Cu₂Sr₂I (space group R3̄m) by r2SCAN meta-GGA -> ΔHf -0.7 eV/atom
TiHf₂CN₂ (space group P3̄m1) by DFT-LDA -> ΔHf -1.8 eV/atom
α-protactinium metal by r2SCAN meta-GGA -> ΔHf 0.0 eV/atom
Zr₄NCl₆ (space group P3̄m1) by r2SCAN+rVV10 -> ΔHf -2.0 eV/atom
MgSe (space group P63/mmc) by HSE06 hybrid DFT -> ΔHf -1.4 eV/atom; vs experimental value: MgSe (phase not stated): formation enthalpy = -1.414 eV/atom
YRuAl3 (space group Pm-3m) by r2SCAN meta-GGA -> ΔHf -0.6 eV/atom
Ba₂KNPo (space group Cmcm) by r2SCAN meta-GGA -> ΔHf -1.0 eV/atom
EuRh4BH2 (space group Cmmm) by r2SCAN meta-GGA -> ΔHf -0.4 eV/atom
barium tin tetrafluoride (space group P4/nmm) by DFT (PBE) -> ΔHf -3.1 eV/atom
Hf7Ge3O20 (space group I41/a) by HSE06 hybrid DFT -> ΔHf -3.0 eV/atom
IrNb₂B₂ (space group P4/mnc), ISPIN = 1 by DFT (PBE) -> ΔHf -0.7 eV/atom
Cu2Zn2Ga3P5 (space group I-4m2) by r2SCAN meta-GGA -> ΔHf -0.2 eV/atom
Mn₃Sb₂As (space group C2/c) by r2SCAN meta-GGA -> ΔHf -0.3 eV/atom
B6Sb (space group R-3m) by RPBE+D3 -> ΔHf 0.0 eV/atom
cubic elpasolite FeNaCs₂F₆ by DFT (PBE) -> ΔHf -2.6 eV/atom
Ga₄BaB₅ (space group P4/mmm) by r2SCAN meta-GGA -> ΔHf -0.3 eV/atom
ScK₂RbF₆ (space group P2₁/c) by r2SCAN meta-GGA -> ΔHf -3.5 eV/atom
LiCrBO4 (space group I-4) by DFT (PBE) -> ΔHf -2.1 eV/atom
YLaTe (space group I4/mmm) by DFT (PBE) -> ΔHf -1.0 eV/atom
Ag₃Rb₂CsAs₂ (space group R3̄m) by r2SCAN+rVV10 -> ΔHf -0.4 eV/atom
ZnCdBaO₃ (space group Pmmn) by r2SCAN meta-GGA -> ΔHf -1.9 eV/atom
ordered Hf₀.₂₅Zr₀.₇₅N (space group P4/mmm) by DFT (PBEsol) -> ΔHf -1.9 eV/atom
Ni3P (space group R3) by r2SCAN meta-GGA -> ΔHf -0.3 eV/atom; vs experimental value: Ni3P (I-4): formation enthalpy = -50.2 kcal/mol (298 K)
In₃PbF₅ (space group R32) by optB86b-vdW -> ΔHf -1.9 eV/atom
Ni₂Sc₂Lu₂C₅ (space group Pmm2) by r2SCAN meta-GGA -> ΔHf -0.5 eV/atom
zinc polonide (space group F4̄3m) by HSE06+D3 -> ΔHf -0.3 eV/atom
V2CN (space group P-6m2) by DFT (PBEsol) -> ΔHf -0.8 eV/atom
RhScLi₂Si₂ (space group P1̄) by r2SCAN meta-GGA -> ΔHf -0.6 eV/atom
GeSbAsO₆ (space group P312) by HSE06 hybrid DFT -> ΔHf -1.3 eV/atom
CdPoO₃ (space group P2₁3) by r2SCAN+rVV10 -> ΔHf -1.2 eV/atom
Mo₃CsSe₃ (space group P6₃/m) by DFT (PBE) -> ΔHf -0.7 eV/atom
TlTeO₂F (space group Cm) by r2SCAN+rVV10 -> ΔHf -1.3 eV/atom